Mn2RuRh (space group Fm-3m) by r2SCAN → unit cell volume (Z = 4) 218.1 Å³